Calculated properties

MoSi2C3 (space group P3m1), neutral C-on-Mo antisite (site 1 of 2), 48-atom cell by r²SCAN → electronic density of states near the Fermi level (within about 0.4 eV) 0.241 states/eV per atom
FeMo (space group Pm-3m, #221) by GGA-PBEsol → electronic density of states near the Fermi level (within about 0.4 eV) 1.098 states/eV per atom, spin polarisation in the vicinity of the Fermi level 36.46 %, largest local spin magnetic moment μ_spin 1.785 μ_B, enthalpy of mixing ΔH_mix with respect to pure Im-3m molybdenum and Im-3m iron 174.0 meV atom⁻¹
In2NAs (space group P3m1) by LAK → electronic density of states near the Fermi level (within about 0.4 eV) 0.147 states/eV per atom
purple plague (AuAl2) (space group Fm-3m, #225) by GGA-PBE → electronic density of states near the Fermi level (within about 0.4 eV) 0.286 states/eV per atom
LaRu2Si2 (space group Fmmm) by optB88-vdW → electronic density of states near the Fermi level (within about 0.4 eV) 0.472 states/eV per atom
HfTaNb2C4 (space group P-6m2, #187), 2:2 superlattice by GGA-PBE → electronic density of states near the Fermi level (within about 0.4 eV) 0.342 states/eV per atom
TaMo (space group P4/nmm, #129), 4:4 superlattice by revPBE → electronic density of states near the Fermi level (within about 0.4 eV) 0.690 states/eV per atom
alpha-MoB2 by GGA-PBEsol → electronic density of states near the Fermi level (within about 0.4 eV) 0.474 states/eV per atom, polycrystalline shear modulus in the Voigt-Reuss-Hill approximation 166.2 GPa, E_VRH 425.3 GPa, c11 606.8 GPa, c12 146.9 GPa, c13 246.3 GPa [experiment: MoB2 (phase not stated): Young's modulus = 569 GPa]
CoAgCu (space group P3m1, #156), Mn_Co center, 1/9 substitution by GGA-PBEsol (remark: not the ground state) → electronic density of states near the Fermi level (within about 0.4 eV) 0.776 states/eV per atom, spin polarisation in the vicinity of the Fermi level -60.53 %, net spin magnetization integrated over the cell 16.77 μ_B, largest local spin magnetic moment μ_spin 3.480 μ_B
WAsSe4 (space group I41/a, #88) by GGA-PBEsol → electronic density of states near the Fermi level (within about 0.4 eV) 0.576 states/eV per atom
ScB5N6 (space group P-6m2, #187) by LDA → electronic density of states near the Fermi level (within about 0.4 eV) 0.122 states/eV per atom
TaNbC2 (space group P-6) by GGA-PBE → electronic density of states near the Fermi level (within about 0.4 eV) 0.519 states/eV per atom
Hf4TaC5 (space group I4/m, #87) by r²SCAN → electronic density of states near the Fermi level (within about 0.4 eV) 0.163 states/eV per atom
Au2CuSn3 (space group R-3c, #167) by GGA-PBEsol → electronic density of states near the Fermi level (within about 0.4 eV) 0.351 states/eV per atom
ordered Hf0.5Ti0.5H2 (space group P4/mmm, #123) by LDA → electronic density of states near the Fermi level (within about 0.4 eV) 0.301 states/eV per atom, polycrystalline shear modulus in the Voigt-Reuss-Hill approximation 35.71 GPa, E_VRH 99.70 GPa, frequency of the highest optical mode at Γ in the computed cell 1419 cm-1, polycrystalline Poisson's ratio ν (Hill average) 0.396, vL (polycrystal) 4.968 km/s
AuCuSn2 (space group P-3m1, #164), (0001) biaxial strain, ε = +3% by GGA-PBE → electronic density of states near the Fermi level (within about 0.4 eV) 0.351 states/eV per atom